DFT results

crystal; symmetry; system; theory; result
monoclinic Li2CdSiSe2STe; Cm, no. 8; +1.6% (001) biaxial strain; DD-r2SCANH; calculated smallest direct gap 3.152 eV
orthorhombic MgZn2O3; Immm, no. 71; -; DFT-r2SCAN; "absolute value of eQV_zz/h at the zinc nucleus 0.614 MHz; highest Zn NQR frequency 0.170 MHz"